First-principles data

Calculations on the cubic Ag(111)/hexagonal Na3As(10-10) interface, lattice match 2 with r²SCAN+rVV10 (remark: this method failed a lab check: work of separation) yield an interfacial work of separation of 0.690 J m⁻².
With r²SCAN+U+rVV10, we obtain for sanguite (potassium trichlorocuprate(II)) (space group P21/c) a magnitude of e²qQ/h at the Cu site of 61.9 MHz and a maximum copper nuclear quadrupole resonance (NQR) frequency of 31.0 MHz.